Computed values

formula	space group	case	method	remark	result
ZnLa2	C2/m	-	r2SCAN	-	mean Bader basin volume (La) 31.3 Å³; mean Bader basin volume (Zn) 27.6 Å³
Ni3S2 (trinickel disulphide)	R32	(01-12) slab, Ni-terminated, with 2 S beneath	r2SCAN	-	work function 5.27 eV
Fe5Mn5Si2C2	Cmcm	-	r2SCAN	-	states at the Fermi level per eV per atom of its element (Mn 3d) 0.47; states at the Fermi level per eV per atom of its element (Fe 3d) 0.53; states at the Fermi level per eV per atom of its element (Si 3p) 0.20; states at the Fermi level per eV per atom of its element (C 2p) 0.20
Se in place of Si at the interface of WSi2(110) on Si(111)	-	1.95×10¹⁴ per cm²	r2SCAN	the contact is strongly strained; a lone dopant may differ; an idealized interface; this method failed its lab check	energy relative to the main interface site (in place of Si, in the interior of Si) 1.85 eV; energy relative to the main interface site (in place of Si, in the third atomic layer of Si) 1.29 eV; energy relative to the main interface site (in place of Si, in the second atomic layer of Si) 0.00 eV; energy relative to the main interface site (in place of Si, in the first atomic layer of Si) 0.45 eV; energy relative to the main interface site (in place of Si, in the interior of WSi2) 3.25 eV
AmSI	R-3m	-	HSE06	-	calculated least direct gap 1.65 eV
RhKP4O12	C2/m	-	r2SCAN	-	hole mass (at 2° from a) 3.5 m_e
Ta2LaSrO3N3	P1	positive charge carriers (holes)	HSE06 with spin–orbit coupling	-	highest power factor over relaxation time (300 K) 12 ×10¹⁰ W/(m K² s); highest power factor over relaxation time (600 K) 28 ×10¹⁰ W/(m K² s); highest power factor over relaxation time (900 K) 38 ×10¹⁰ W/(m K² s)
Zn4SSe2Te	I-42m	uniaxial [001] strain of -1%	PBEsol	-	lowest optical phonon at the zone centre (negative if imaginary) 66.24 cm⁻¹
BiPbCsI6	P312	-	PBEsol	-	elastic constant C13 6.49 GPa; elastic constant C33 4.85 GPa; elastic constant C44 3.69 GPa; Poisson's ratio (Hill average) 0.362; longitudinal speed of sound in a polycrystal 1.414 km/s; transverse speed of sound in a polycrystal 0.657 km/s
NiFr2F6	Fm-3m	+1.5% biaxial (001) strain at constant perpendicular cell length	r2SCAN	doubtful	mean electron effective mass 5.93 m_e
RhLiNaO3	C2/m	-	r2SCAN	-	field gradient Vzz (Na) -0.64 ×10²¹ V/m²; field gradient's asymmetry (Na) 0.33; quadrupole coupling size (Na) 1.62 MHz; highest NQR line (Na) 0.824 MHz; field gradient Vzz (Rh) 4.36 ×10²¹ V/m²; field gradient's asymmetry (Rh) 0.76
TlNaCl4	I4_1/a	-	r2SCAN+rVV10	-	formation energy -1.33 eV/atom
Cr5AlS8	F-43m	-	r2SCAN	-	elastic constant (C11) 142 GPa; elastic constant (C12) 72.0 GPa; elastic constant (C44) 47.7 GPa
RhMoWTa	P4mm	-	HSE06	-	lowest optical phonon at the zone centre (negative if imaginary) 105.2 cm⁻¹
RhMo4Ta5	P4/mmm	-	r2SCAN	-	states at Fermi level with spin-orbit coupling 0.52 per eV per atom
CaAg/4H-SiC(0001) interface	-	-	r2SCAN	-	interface energy 1.52 J/m²